Crystal & Symmetry & Case & Functional & Remark & Result \\
\hline
Bi1 Cl4 Li1 & C2/m, #12 & two-dimensional crystal, 3 layers & PBE+D3(BJ) & - & cleavage energy E$_{cl}$ 0.19 J/m² \\
C2 Mo1 Nb1 Ti1 & R3m, #160 & - & PET-OMat-S (machine-learned potential) & - & second-order elastic constant C$_{44}$ 87.62 GPa; polycrystalline Poisson's ratio ν (Hill average) 0.284; longitudinal sound speed in the polycrystalline material 7.309 km s⁻¹; transverse acoustic velocity v$_{T}$ in polycrystalline form 4.017 km s⁻¹; elastic Debye temperature θ$_{D}$ 577.8 K \\
Al1 B2 N2 P1 & I$\bar{4}$m2, #119 & - & PET-MAD-S 1.6 (machine-learned potential) & - & VRH shear modulus G 160.3 GPa; VRH Young's modulus 382.1 GPa; second-order elastic constant C$_{11}$ 430.2 GPa; second-order elastic constant C$_{12}$ 28.56 GPa; second-order elastic constant C$_{13}$ 134.7 GPa; second-order elastic constant C$_{33}$ 417.7 GPa \\
F6 Fe1 K1 Ni1 & P4$_{2}$/mmc, #131 & - & r²SCAN & - & maximum local moment m$_{max}$ 3.96 μ_B; μ$_{0M}$ 0.00 T; energy by which FM order is favored over the best competing order -144 meV per magnetic atom \\
Pt1 Ru3 & P$\bar{6}$m2, #187 & - & PBE & - & average DOS within approximately ±0.2 eV of the Fermi level 0.841 states/eV per atom; mean carrier speed at the Fermi energy 4.875 10⁵ m/s \\
Al2GaN3 & Immm & on the lattice of Sc2GaN3 & PBEsol & doubtful & lowest optical phonon frequency at Γ (imaginary shown as negative) -165.9 cm-1 \\
barium bromide chloride & F$\bar{4}$3m, #216 & - & at 0 K, r²SCAN+rVV10 & - & largest clamped electro-optic coefficient 0.61 pm/V; maximum n³r (clamped) 3.1 pm/V; clamped n³r/ε in the optimal direction (ε parallel to the applied field) 0.43 pm/V \\
hafnium nitride bromide & Pmmn, #59 & - & PBE & - & density 6.21 g/cm3; decomposition energy (negative if stable) -143 meV/atom; cohesive energy of the solid 6.01 eV/atom \\
B2 N1 P1 & P3m1, #156 & - & LDA & doubtful: the gap is so narrow that the bands may be inverted & electron effective mass 0.40 mₑ \\
F1 N2 Tb1 Th1 & P3m1, #156 & - & r²SCAN & - & density 9.28 g/cm3; decomposition energy (negative if stable) 139 meV/atom \\
sodium hexafluoroscandate & R3, #146 & - & r²SCAN & - & magnetic moment 0.00 μB/atom \\
Br6 Cd1 K2 Mg1 & Pmn2$_{1}$, #31 & gap: G0W0, wavelength: 589, thickness: 500 & r²SCAN with independent particles and G0W0's gap, where absorption reaches 1 per μm & by direct transitions alone, 0.07 eV above the indirect gap & E(α = 1 μm⁻¹) 5.75 eV \\